First-principles data

- Nd₇S₆Cl₉ [P2/c, No. 13], (311) face, terminated by Cl over Cl, Cl and S₂Cl₂, from the bulk band edges: r2SCAN+rVV10 (remark: 4f levels left out) surface IP 6.23 eV
- La3BiO7 [Cmcm], (011) surface: r²SCAN surface IP 5.72 eV